Calculated properties

YGaSi2 [P4/mmm, no. 123] / LDA / unit cell volume (Z = 1) 69.33 Å³
BST50 (BaSrTi2O6) [P4/mmm, no. 123] / MACE-MPA-0 (machine-learned potential) / unit cell volume 126.8 Å³ / number of atoms in the cell 10